{"compound": "Zn2GeTe4", "space_group": "I-42m, no. 121", "method": "r2SCAN+rVV10", "volume of the unit cell [Å³]": 424.5, "number of formula units Z": 2}
{"compound": "CdZnTe2", "space_group": "P3m1, no. 156", "method": "PET-MAD-S 1.6 (machine-learned potential)", "volume of the unit cell [Å³]": 127.0, "number of formula units Z": 1}
{"compound": "Ba3Mn2S6", "space_group": "I4/mmm", "method": "PET-OMat-S (machine-learned potential)", "volume of the unit cell (22 atoms) [Å³]": 566.2, "volume per atom [Å³]": 25.74}
{"compound": "MgLaSn", "space_group": "Fmmm, no. 69", "method": "DFT-LDA", "volume of the unit cell (Z = 8) [Å³]": 654.7}